Computed values

Crystal; Symmetry; System; Method; Remark; Result
Sn₂HgMgP₄; I-4, no. 82; substitutional Li on the Mg site; DD-RSH-CAM; -; "transition level above valence band (0/-1) 0.03 eV; transition level below conduction band (0/-1) 1.35 eV"
Pd₁₂Sc₂Ge₇; P-6, no. 174; -; DFT-r2SCAN; -; volume 16.0 Å³/atom
tetragonal Ga₂AsP (112) [zincblende (110)]/cubic Dy₂O₃ (110) stack; -; -; r2SCAN+rVV10; -; "work of separation 1.46 J/m²; shortest distance across 1.92 Å; interface dipole 2.84 eV"
TeO₃; R-3c, no. 167; O-site vacancy, in equilibrium with the phases into which the crystal would decompose; r2SCAN with HSE06 band edges; -; "formation energy with Fermi level at valence band top (charge +2) -1.91 eV; formation energy with Fermi level at valence band top (charge +1) 0.05 eV; formation energy with Fermi level at valence band top (charge 0) 2.09 eV; formation energy with Fermi level at valence band top (charge -1) 4.74 eV; formation energy with Fermi level at valence band top (charge -2) 7.78 eV"
monoclinic BiBaO₃; C2/m, no. 12; Bi 4f core electrons, reference: bismuth, in space group 166; DFT-r2SCAN; -; initial state part of the shift -0.41 eV
ZnBeGe₂As₄; C2, no. 5; -; GLLB-SC; -; calculated band gap 1.13 eV
Ni₂GdCaP₂; P6₃/mmc, no. 194; -; DFT-r2SCAN; -; formation energy -1.16 eV/atom
FeCr₂C; Pnma, no. 62; -; DFT-r2SCAN; -; "magnetisation 0.41 T; spin polarisation at Fermi level 3 %"
Sn₂Be₂As₃P; C2, no. 5; (11-1) facet, outermost layer As, subsurface Sn and, on the other side, outermost layer As, subsurface BeSn; DFT-r2SCAN; -; "mean surface energy 0.86 J/m²; empty surface states below conduction bottom 0.48 eV; mean tensile surface stress averaged over directions 0.5 N/m"
Bi₂CuU; P4/nmm, no. 129; (100) facet, 6.8 Å film; DFT-r2SCAN; not the ground state; net magnetic moment 0.67 μB/atom
LiGe₃SbTe₅; R3m, no. 160; -; DFT-r2SCAN; -; "lattice thermal conductivity along a at 300 K by the Boltzmann equation in r2SCAN 1.11 W/(m K); lattice thermal conductivity along b at 300 K by the Boltzmann equation in r2SCAN 1.11 W/(m K); lattice thermal conductivity along c at 300 K by the Boltzmann equation in r2SCAN 0.34 W/(m K); free path beyond which half of the heat is carried at 300 K by the Boltzmann equation in r2SCAN 5.2 nm; mean lattice thermal conductivity with one isotope of each element at 300 K by the Boltzmann equation in r2SCAN 0.86 W/(m K); share of the heat-carrying phonons' scattering that is by four-phonon collisions at 300 K by the Boltzmann equation in r2SCAN 17.5 %"
VO₂(M2); -; V 2p3/2 core electrons; DFT-HSE06; -; binding energy from the valence band top 512.64 eV